Simulation summary

According to DFT-LDA, hexagonal GaP has a unit cell volume (4 atoms) of 80.26 Å³ and a volume per atom of 20.06 Å³.